Computed values

Ge₂SiN₄ [No. 122] by DFT (PBEsol) -> cell volume (Z = 4) 300.1 Å³, volume per atom 10.72 Å³
Ta₄VC₄ [No. 87] by DFT (PBEsol) -> volume of the unit cell 208.1 Å³, number of atoms in the cell 18
BaLaS2F [P4/nmm] by r2SCAN+SOC -> unit cell volume (10 atoms) 261.6 Å³
HfSn₂S₅Se [No. 8] by r2SCAN+D3(BJ) -> unit cell volume (18 atoms) 423.4 Å³
C [C2/m] by r2SCAN meta-GGA -> cell volume 73.13 Å³, number of atoms in the cell 12
KAuBr2 [Pnma] by r2SCAN+rVV10 -> cell volume (Z = 4) 486.1 Å³
KIrS2 [R-3m] by r2SCAN meta-GGA -> unit cell volume (hexagonal axes, 12 atoms) 239.5 Å³, volume per atom 19.96 Å³
Th2In [I4/mcm] by r2SCAN+rVV10 -> cell volume V (12 atoms) 364.2 Å³, volume per atom 30.35 Å³
C₈HKN₄O₂ [No. 14] by r2SCAN+rVV10 -> cell volume (64 atoms) 797.4 Å³, volume per atom 12.46 Å³
MoIr [No. 123] by r2SCAN meta-GGA -> cell volume V 29.51 Å³, number of atoms in the cell 2
PbVAsO6 [P312] by r2SCAN meta-GGA -> unit cell volume 114.7 Å³, number of atoms in the cell 9, volume per atom 12.74 Å³
K₂AgCeCl₈ [No. 2] by r2SCAN+rVV10 -> unit cell volume (Z = 1) 358.7 Å³, volume per atom 29.89 Å³
Rb₃WO₃F₃ [No. 146] by r2SCAN+rVV10 -> conventional cell volume (hexagonal axes) 556.2 Å³, number of atoms in the cell 30
Al2VO4(PO4) [P21212] by r2SCAN+U -> volume of the conventional unit cell 392.2 Å³, number of atoms in the cell 24
Ti₃TaCd₂C₂ [No. 156] by PET-MAD-S 1.6 (machine-learned potential) -> cell volume V 119.5 Å³, number of atoms in the cell 8, volume per atom 14.94 Å³
Rb₆Na₂Sb₂S₉ [No. 164] by r2SCAN meta-GGA -> cell volume V 743.5 Å³, number of formula units Z 1
Mg₂CdZn₃ [No. 194] by r2SCAN meta-GGA -> unit cell volume (Z = 2) 209.5 Å³
Th₃N₄ [No. 166] by PET-OMat-S (machine-learned potential) -> cell volume (hexagonal axes, Z = 3) 358.4 Å³, volume per atom 17.07 Å³
TiAu₄ [No. 87] by optB88-vdW -> cell volume 173.1 Å³, number of formula units Z 2
EuAu₄Cd₂ [No. 139] by r2SCAN meta-GGA -> unit cell volume 289.7 Å³, number of atoms in the cell 14
BiPTe3 [R3m] by PET-OMAD-S+D3(BJ) (machine-learned potential) -> unit cell volume (hexagonal axes) 402.7 Å³, number of atoms in the cell 15, volume per atom 26.84 Å³
Cd₄SO₃ [No. 221] by DFT (PBEsol) -> cell volume V (8 atoms) 117.1 Å³
Ca₃Cu₂Zn₂P₄ [No. 164] by r2SCAN+SOC -> volume of the unit cell 204.8 Å³, number of atoms in the cell 11
KCuSe [No. 194] by HSE06 hybrid DFT -> cell volume V (6 atoms) 148.0 Å³